## Ta2SiGe (Pmmm, #47)
GGA-PBE results
volume of the conventional unit cell: 65.79 Å³
number of formula units Z: 1

## BaYAgTe3 (Cmcm, #63)
PET-OMAD-S+D3(BJ) (machine-learned potential) results
volume of the conventional unit cell: 702.4 Å³
number of formula units Z: 4

## CuGe2N3 (Cmc2_1, #36)
r2SCAN meta-GGA results
volume of the conventional unit cell (24 atoms): 269.0 Å³

## CoBe3 (Fm-3m, #225)
r2SCAN meta-GGA results
volume of the conventional unit cell: 131.2 Å³
number of formula units Z: 4

## ZrNbN2 (Pmmn, #59)
PET-OMAD-S (machine-learned potential) results
volume of the conventional unit cell (Z = 2): 88.97 Å³

## SnTa3S6 (P6_3/mcm, #193)
r2SCAN meta-GGA results
volume of the conventional unit cell: 423.6 Å³
number of atoms in the cell: 20

## In6Se3Te2S (Cm, #8)
r2SCAN+D4 results
volume of the conventional unit cell (24 atoms): 759.3 Å³

## MgZn5Se2Te4 (P3m1, #156)
r2SCAN meta-GGA results
volume of the conventional unit cell (12 atoms): 328.5 Å³
volume per atom: 27.38 Å³

## Ni2ScTaO6 (R3, #146)
r2SCAN+U results
volume of the conventional unit cell (hexagonal axes): 325.8 Å³
number of atoms in the cell: 30

## ordered Si0.5Ge0.5O2 (Cc, #9)
DFT-LDA results
volume of the conventional unit cell (24 atoms): 340.4 Å³

## SrCoSc2S6 (Pnma)
r2SCAN meta-GGA results
volume of the conventional unit cell (80 atoms): 1634 Å³

## Ti2SnAsTe2 (P-4m2, #115)
r2SCAN+D3(BJ) results
volume of the conventional unit cell: 124.9 Å³
number of formula units Z: 1
volume per atom: 20.82 Å³

## CrN (P63/mmc)
GGA-PBE results
volume of the conventional unit cell: 32.80 Å³
number of formula units Z: 2

## HfGe3Si2N8 (Pm, #6)
GGA-PBE results
volume of the conventional unit cell (Z = 1): 177.5 Å³

## Mg2HfSnO6 (P4/mmm, #123)
SevenNet-0 (machine-learned potential) results
volume of the conventional unit cell (Z = 1): 132.3 Å³

## Ga3N2P (P3m1, #156)
PET-OMat-S (machine-learned potential) results
volume of the conventional unit cell (Z = 2): 173.7 Å³

## η-AuSn4 (Ccce, #68)
HSE12s results
volume of the conventional unit cell: 507.0 Å³
number of formula units Z: 4

## Al2Cu (P-3m1, #164)
EAM (force field) results
remark: doubtful: it relaxed to a cell whose proportions differ from the given one's by over 8%
volume of the conventional unit cell (Z = 1): 41.34 Å³
volume per atom: 13.78 Å³

## SrMg3S4 (Cmmm, #65)
r2SCAN meta-GGA results
volume of the conventional unit cell: 320.5 Å³
number of formula units Z: 2

## Li2Sc5Ag (P-6m2, #187)
GGA-PBE results
volume of the conventional unit cell (Z = 1): 180.8 Å³

## In2Al2PAs3 (R3m, #160)
r2SCAN+D3(BJ)-ATM results
volume of the conventional unit cell (hexagonal axes): 591.8 Å³
number of formula units Z: 3

## Co3NiCu2 (P4mm, #99)
EAM (force field) results
volume of the conventional unit cell (Z = 1): 68.07 Å³

## TlAuGeTe3 (P4/mcc, #124)
r2SCAN meta-GGA results
volume of the conventional unit cell: 1609 Å³
number of formula units Z: 8

## Si (Pm-3m, #221)
GGA-PBEsol results
volume of the conventional unit cell: 15.95 Å³
number of atoms in the cell: 1
volume per atom: 15.95 Å³